DFT results

SnPbSi4C2Ge4 (Cm) / r²SCAN / volume of the conventional unit cell (Z = 2) 469.7 Å³ / volume per atom 19.57 Å³
Ni3SiO5 (C2/m) / r²SCAN / unit cell volume 337.7 Å³ / number of formula units Z 4 / volume per atom 9.380 Å³
WSeTe (P1) / rev-vdW-DF2 / volume of the unit cell (12 atoms) 288.4 Å³
Ga6AlNSb6 (Imm2) / r²SCAN / unit cell volume (28 atoms) 715.5 Å³ / volume per atom 25.55 Å³
Ti3Cu2Al4 (C2/m) / PET-OMAD-S (machine-learned potential) / cell volume 266.9 Å³ / number of formula units Z 2
InGa2N3 (P3m1) / GGA-PBEsol / unit cell volume (6 atoms) 76.23 Å³
MnFeCo2 (P4mm) / MEAM (force field) / volume of the unit cell (4 atoms) 46.01 Å³
cadmium sulfide (Cm) / Stillinger-Weber (force field) / conventional cell volume 596.1 Å³ / number of atoms in the cell 24
cadmium chromium selenide spinel / r²SCAN / unit cell volume 1263 Å³ / number of formula units Z 8
Li4Zn5Ga2SiAs8 (P-42m) / r²SCAN / volume of the unit cell (Z = 1) 384.6 Å³ / volume per atom 19.23 Å³
silver aluminum selenide (P42/m) / r²SCAN / cell volume V 239.4 Å³ / number of formula units Z 2
AgPt2S3 (R-3m) / r²SCAN / cell volume V (hexagonal axes, 36 atoms) 691.9 Å³